First-principles data

Task: estimate the r²SCAN result for In2SnSe5 (P1).
Answer: lowest optical phonon at the zone centre (negative if imaginary) 31.05 cm⁻¹

Q: What does HSE give for indium telluride (InTe$_2$) (Cmcm, no. 63)?
A: The calculated band gap is 0.00 eV.

Q: What does r²SCAN+rVV10 give for Sr$_2$ZnSbN (P2$_1$/m, no. 11) (at a temperature of 300 K)?
A: The median free path (heat carriers) is 25 nm, the median speed (heat carriers) is 2.2 km/s and the median lifetime (heat carriers) is 11 ps.

Task: estimate the r²SCAN+rVV10 shifted to the HSE06 gap result for cesium mercury bromide (Cs$_3$HgBr$_5$) (Pnma, no. 62).
Answer: refractive index at long wavelengths 1.78, electronic permittivity 3.18, refractive index at 589 nm 1.83, birefringence at long wavelengths 0.042, birefringence at 589 nm 0.044 and Abbe number 22

Q: What does SCAN give for Rb2ZnCdAs2 (P-4m2)?
A: The calculated smallest direct gap is 0.326 eV.

Q: What does r²SCAN shifted to the HSE06 gap give for copper molybdenum oxide (Cu$_3$Mo$_2$O$_{10}$) (P2$_1$/c, no. 14)?
A: The refractive index at 589 nm (at 22° from c) is 2.19, the refractive index at 589 nm (along b) is 2.41 and the refractive index at 589 nm (at 20° from a) is 2.51.

Task: estimate the HSE result for Cu2CoBr5 (Cm).
Answer: calculated least direct gap 0.34 eV

Task: estimate the r²SCAN+U shifted to the HSE06 gap result for Mn2FeSnO6 (P1).
Answer: calculated onset above band gap 0.15 eV, onset of direct absorption at 10 per μm 1.95 eV, direct absorption at 589 nm 18 per μm and efficiency of an ideal solar cell 0.5 μm thick by direct absorption 22.7 %

Task: estimate the HSE06+D3 result for MoCl6 (P-31m) (at 1.5 GPa).
Answer: lattice constant a 5.940 Å, lattice constant c 5.457 Å, density 3.074 g/cm³, mean distance to the nearest neighbour 2.271 Å, shortest distance from Mo to its first shell of neighbours 2.271 Å and longest distance from Mo to its first shell of neighbours 2.271 Å

Task: estimate the r²SCAN result for BaRh$_2$Sn$_2$ intermetallic (I4/mmm, no. 139).
Answer: phonon energy below which half of the resistivity at 77 K lies 7.2 meV

Task: estimate the r²SCAN result for rhombohedral KZn2(BO3)Br2 (R32).
Answer: mean Bader charge (K) 0.86 e, mean Bader charge (Zn) 1.29 e, mean Bader charge (B) 2.42 e, mean Bader charge (O) -1.49 e and mean Bader charge (Br) -0.70 e

Task: estimate the HSE result for a N atom occupying a S lattice site in BaGeSiS$_4$ (P2$_1$/m, no. 11) (4f position, fractional coordinates 0.29, 0.5, 0.59).
Answer: transition level above valence band (+1/-1) 1.17 eV and transition level below conduction band (+1/-1) 2.23 eV

Q: What does HSE give for molybdenum niobium arsenide (MoNbAs$_3$) (C2/m, no. 12) (-2.4% (100) biaxial strain, out-of-plane dimension fixed)?
A: The density of states within about 0.2 eV of the Fermi level is 0.360 states/eV per atom.

Task: estimate the r²SCAN with HSE06 band edges result for interstitial O in calcium acid pyrophosphate (C2/c, no. 15).
Answer: transition level above valence band (+2/+1) 0.45 eV, transition level below conduction band (+2/+1) 7.25 eV, transition level above valence band (+1/0) 2.19 eV, transition level below conduction band (+1/0) 5.51 eV, transition level above valence band (0/-1) 2.89 eV and transition level below conduction band (0/-1) 4.81 eV

Task: estimate the r²SCAN with HSE06 band edges result for antisite Cu on the Zn sublattice in copper zinc silicon sulfide (Pc, no. 7) (at the chemical potential limit most favorable to the defect) (remark: further charges may be stable).
Answer: formation energy with Fermi level in mid gap -0.46 eV

Task: estimate the r²SCAN+rVV10 result for cesium lanthanum yttrium selenide (Cs$_3$LaY$_2$Se$_6$) (C2/m, no. 12).
Answer: electron effective mass 0.52 electron masses